First-principles data

crystal	space group	case	method	calculated minimum direct band gap [eV]
Li4Be4AsP3	Imm2, no. 44	-	HSE06 hybrid DFT	2.103
Mg2Pb3Se3S2	Imm2	-1.5% uniaxial strain along [100]	revTPSS	0.847